DFT results

compound	symmetry	theory	density [g/cm³]	energy above competing phases [meV/atom]	cohesive energy [eV/atom]	experimental value
MgCO3	Pnma	r2SCAN meta-GGA	2.92	41	5.74	MgCO3 (R-3c): cohesive energy 2725 kJ/mol (standard enthalpy of atomisation); MgCO3 (magnesite, R-3c): density 3.04 g/cm³